At the r²SCAN+rVV10 level, monoclinic MgSb2Te4 (#12) shows a hole mass (at 4° from c) of 0.33 m_e, a hole mass (along b) of 0.40 m_e and a hole mass (at 4° from the normal to the bc plane) of 0.54 m_e.
At the r2SCAN meta-GGA level, monoclinic Cu3Ni8 (#12) shows a lattice constant a of 7.829 Å, a lattice constant b of 3.501 Å and a lattice constant c of 8.933 Å.
According to DD-RSH-CAM, O vacancy in Mg3(BO3)F3 (P63/m) (remark: further charges may be stable) has a transition level above valence band (+2/+1) of 5.63 eV, a transition level below conduction band (+2/+1) of 5.10 eV, a transition level above valence band (+1/0) of 6.12 eV, a transition level below conduction band (+1/0) of 4.60 eV, a transition level above valence band (0/-1) of 9.17 eV and a transition level below conduction band (0/-1) of 1.56 eV.
According to DFT (PBEsol), trigonal CdSe4Te2Zn5 (#157) (-1.6% biaxial strain in the (0001) plane) has an electron effective mass of 0.09 m_e.
At the r²SCAN+rVV10 with HSE06 band edges level, single-layer MoSi2N4 contacted by ZrN(100) (remark: this method failed a lab check: a barrier's change between two contacts, against spectra) shows an electron barrier of -0.101 eV and a hole barrier of 2.48 eV.
At the r2SCAN meta-GGA level, tetragonal Ni12ScSn3 (#123) shows an electrons per atom (filled shells, Sn 5p) of 3.0 and a band centre from the Fermi level (filled shells, Sn 5p) of -4.57 eV.
At the r²SCAN+U level, cubic Ba2FeO6Sn (#225) shows a sizes of spin moments (with spin-orbit coupling, Fe) of 3.66 μB and a net spin moment (with spin-orbit coupling) of 4.00 μB per formula unit.
According to r2SCAN meta-GGA, orthorhombic La3Ni2Sn7 (#65) has an electrons per atom (filled shells, La 5d) of 2.3, a band centre from the Fermi level (filled shells, La 5d) of -2.42 eV, an electrons per atom (filled shells, La 4f) of 0.2, a band centre from the Fermi level (filled shells, La 4f) of -1.40 eV, an electrons per atom (filled shells, Ni 3d) of 8.9 and a band centre from the Fermi level (filled shells, Ni 3d) of -2.09 eV.